{"formula": "LiTiAl6", "sg": "P4/mmm", "xc": "DFT (r2SCAN)", "K0 [GPa]": 94}
{"formula": "InLiRb2F6", "sg": "Fm-3m", "xc": "N12", "minimum optical phonon frequency ω_min at the Γ point (imaginary modes negative) [cm^-1]": 90.52, "mean high-frequency relative permittivity": 2.175, "directionally averaged long-wavelength refractive index": 1.475, "birefringence Δn (ne − no)": 0.000}
{"formula": "MgZnGa5", "sg": "P4/mmm", "xc": "DFT (r2SCAN)", "real dielectric function ε1(633 nm)": -38, "imaginary part of the relative permittivity at 633 nm": 31}
{"formula": "Zr5Si2C3", "sg": "R-3m", "case": "on the lattice of Zr5Ga2C3", "xc": "hybrid DFT (HSE06)", "theoretical energy band gap [eV]": 0.00}
{"formula": "AlV2Nb", "sg": "I4/mmm", "xc": "PET-OMat-S (machine-learned potential)", "polycrystalline shear modulus in the Voigt-Reuss-Hill approximation [GPa]": 46.31, "aggregate Young's modulus Y (VRH) [GPa]": 125.9, "ω_max(Γ) of the simulation cell [cm^-1]": 340.3, "enthalpy of mixing ΔH_mix from the P4/mmm end members V3Al and Nb3Al [meV per atom]": 54.93, "Voigt-Reuss-Hill Poisson ratio ν_VRH": 0.359, "polycrystalline longitudinal sound velocity [km/s]": 5.919}
{"formula": "AcAlNpO6", "sg": "P312", "xc": "hybrid DFT (HSE06)", "theoretical energy band gap [eV]": 3.57}
{"formula": "Mo2V", "sg": "Cmcm", "xc": "DFT (r2SCAN)", "real dielectric function ε1(633 nm)": -0.85, "imaginary part of the relative permittivity at 633 nm": 29}
{"formula": "ordered Sc0.125Al0.875N", "sg": "Cm", "case": "hole carriers", "xc": "r2SCAN + spin-orbit coupling", "maximum power factor divided by relaxation time at 300 K [×10¹⁰ W/(m K² s)]": 17, "maximum power factor divided by relaxation time at 600 K [×10¹⁰ W/(m K² s)]": 19, "maximum power factor divided by relaxation time at 900 K [×10¹⁰ W/(m K² s)]": 20}
{"formula": "SrC2O2N2", "sg": "R3c", "xc": "DFT (r2SCAN)", "2p-projected electron count per C site in the occupied bands": 1.7, "occupied C 2p band center relative to the valence band maximum [eV]": -6.14, "2p-projected electron count per O site in the occupied bands": 4.8, "occupied O 2p band center relative to the valence band maximum [eV]": -2.88, "2p-projected electron count per N site in the occupied bands": 3.9, "occupied N 2p band center relative to the valence band maximum [eV]": -3.25}
{"formula": "Au2P2S6", "sg": "C2/m", "xc": "hybrid DFT (HSE06)", "theoretical SOC-corrected band gap [eV]": 0.00}
{"formula": "B3 BeS", "xc": "DFT (r2SCAN)", "ΔE(VB1–VB2) [eV]": 0.00}
{"formula": "CuPt6Sb", "sg": "Fm-3m", "xc": "DFT (PBEsol)", "minimum optical phonon frequency ω_min at the Γ point (imaginary modes negative) [cm^-1]": 27.83}
{"formula": "CrMnFe6", "sg": "R-3m", "xc": "DFT (r2SCAN)", "unscreened Drude plasma energy [eV]": 3.55, "lowest principal unscreened plasma frequency [eV]": 3.21, "lowest plasmon excitation energy [eV]": 9.00, "plasmonic FOM (−Re ε/Im ε) at 633 nm": 0.01, "solar-weighted absorptance of an optically thick sample [%]": 37, "visible transmittance T_vis at a film thickness of 10 nm [%]": 17}
{"formula": "tetragonal SrNb4O6(001)/tetragonal CuAl2(110)", "xc": "r2SCAN+rVV10", "interfacial work of separation [J/m2]": 1.56, "shortest interatomic distance across the interface [Å]": 1.84, "Φ(SrNb4O6) − Φ(CuAl2) [eV]": -2.56}
{"formula": "perovskite ZrBaS3", "sg": "Pnma", "case": "at 300 K", "xc": "r2SCAN+rVV10", "wavenumber below which vibrational modes carry 50% of the heat current [cm^-1]": 83, "wavenumber below which vibrational modes carry 90% of the heat current [cm^-1]": 159}
{"formula": "ordered ZnTe0.5S0.5", "sg": "P-4m2", "xc": "DFT (r2SCAN)", "ratio of bulk to shear moduli (K/G)": 2.09, "longitudinal sound velocity vL [km/s]": 4.45, "shear sound velocity [km/s]": 2.40, "average sound velocity [km/s]": 2.68, "ΘD [K]": 277, "minimal lattice thermal conductivity (k_min) [W/m-K]": 0.62}
{"formula": "wurtzite GaN", "sg": "P63mc", "case": "P–vacancy complex (P_N–V_Ga)", "xc": "hybrid DFT (HSE06)", "remark": "P_N–v_Ga(0) can rearrange into a lower defect; P_N–v_Ga can rearrange into a lower defect", "binding energy Eb (positive if bound) for Fermi level at the valence band maximum [eV]": 1.42, "binding energy Eb (positive if bound) for neutral defects [eV]": 2.31}
{"formula": "amorphous lanthanum hafnium oxynitride (La0.58Hf0.42O1.041N0.446)", "xc": "r2SCAN+rVV10", "remark": "a learned potential made the glass", "Born effective charge averaged over Hf atoms [e]": 4.45, "Born effective charge averaged over La atoms [e]": 4.13, "Born effective charge averaged over N atoms [e]": -3.26, "Born effective charge averaged over O atoms [e]": -2.71}
{"formula": "AlPS4", "sg": "P-42c", "case": "F-for-S substitution (F_S), in the growth that favours it most", "xc": "r2SCAN+rVV10 with HSE06 band edges", "charge-state +1 formation energy (EF at the VB maximum) [eV]": 1.14, "charge-state 0 formation energy (EF at the VB maximum) [eV]": 1.91, "charge-state -1 formation energy (EF at the VB maximum) [eV]": 3.85}
{"formula": "Pd2ZrBaSb2", "sg": "P-3m1", "case": "+1.5% biaxial strain in the (0001) plane", "xc": "hybrid DFT (HSE06)", "N(E) within ~0.2 eV of EF [states/eV per atom]": 0.263}
{"formula": "Zr2Ge3", "sg": "Pmma", "xc": "DFT (r2SCAN)", "V/N [Å^3/atom]": 18.5}
{"formula": "Dy3SbO6(100)", "sg": "I213", "xc": "DFT (r2SCAN)", "surface formation energy [J/m2]": 2.01}
{"formula": "LiAcPb2Se4", "sg": "I4/mmm", "xc": "SevenNet-l3i5 (machine-learned potential)", "V/N [Å^3/atom]": 29.2}
{"formula": "ordered Mg0.25Zn0.75S", "sg": "I-42m", "xc": "DFT (r2SCAN)", "frequency of the highest polar LO mode [cm^-1]": 395}
{"formula": "orthorhombic CrBiO3", "xc": "r2SCAN+U", "formation enthalpy [eV per atom]": -1.85}
{"formula": "ZrHf2N2", "sg": "R-3m", "xc": "DFT (r2SCAN)", "average on-site force constant of Hf [N/m]": 213, "average on-site force constant of Zr [N/m]": 250, "average on-site force constant of N [N/m]": 189}
{"formula": "Zn3Ni4Sc2", "sg": "Cmce", "xc": "DFT (r2SCAN)", "Bader partial charge averaged over Sc sites [e]": 1.57, "Bader partial charge averaged over Ni sites [e]": -0.67, "Bader partial charge averaged over Zn sites [e]": -0.15}
{"formula": "Sr4SeS5", "sg": "Cm", "xc": "DFT (r2SCAN)", "V/N [Å^3/atom]": 26.4}
{"formula": "MgAu contact on 3C-SiC(110)", "xc": "DFT (r2SCAN)", "interfacial energy γ [J/m2]": 2.00}
{"formula": "baddeleyite-type HfO2", "case": "N–S complex (N_O–S_O)", "xc": "hybrid DFT (HSE06)", "remark": "the host may rearrange around N_O–S_O(+3); a level of N_O–S_O may be missing", "E(3+/+) - E_VBM [eV]": 1.78, "E_CBM - E(3+/+) [eV]": 3.90}
{"formula": "FeLi2F5", "sg": "C2/c", "case": "at 300 K", "xc": "r2SCAN+U", "median heat-carrier MFP [nm]": 7.1, "thermal-conductivity-weighted median phonon group velocity [km/s]": 2.6, "median lifetime of heat-carrying phonons [ps]": 2.0}
{"formula": "AlGaAu2Ba(100)", "sg": "I-4m2", "case": "4.5 Å film", "xc": "DFT (r2SCAN)", "N(E) within ~0.2 eV of EF [states/eV per atom]": 0.929}